Calculations on Ta₂Se₅ [R3̄m] with r²SCAN+rVV10 (remark: the magnetic order is undecided) yield a largest atom-resolved magnetic moment of 0.32 μ_B, an absolute value of the spin polarization at EF of 0.00 % and a min(E_non-FM) − EFM of -2 meV per magnetic atom.
Calculations on Ca7La2TbYO9 [Cmmm] with r²SCAN0 (remark: 4f moments left out) yield a largest atom-resolved magnetic moment of 0.17 μ_B and a magnetisation μ0M of 0.04 T.
Calculations on RaNi₂F₆ [P3̄1m] with r²SCAN+U (remark: the magnetic order is undecided) yield a largest atom-resolved magnetic moment of 1.75 μ_B, a magnetisation μ0M of 0.00 T and a min(E_non-FM) − EFM of 0.0 meV per magnetic atom.
Calculations on CaV₃O₆ [C2] with r²SCAN+U yield a largest atom-resolved magnetic moment of 1.45 μ_B, a magnetisation μ0M of 0.00 T and a min(E_non-FM) − EFM of -39 meV per magnetic atom.
With r2SCAN, we obtain for MnCu₇Al₂Si₂ [P2/c] a largest atom-resolved magnetic moment of 3.74 μ_B, a magnetisation μ0M of 0.00 T, an absolute value of the spin polarization at EF of 0.00 % and a min(E_non-FM) − EFM of -180 meV per magnetic atom.
Calculations on Cd₂MnTe₃ [I4̄m2] with r²SCAN+rVV10 yield a largest atom-resolved magnetic moment of 4.35 μ_B, a magnetisation μ0M of 0.00 T and a min(E_non-FM) − EFM of -53 meV per magnetic atom.
Calculations on Zn₅Fe₂O₈ [R3m] with r²SCAN+U yield a largest atom-resolved magnetic moment of 4.06 μ_B, a magnetisation μ0M of 0.00 T and a min(E_non-FM) − EFM of -135 meV per magnetic atom.
Calculations on AlV₂O₄ [Imma] with r²SCAN+U (remark: the magnetic order is undecided) yield a largest atom-resolved magnetic moment of 2.16 μ_B, a magnetisation μ0M of 0.00 T and a min(E_non-FM) − EFM of -245 meV per magnetic atom.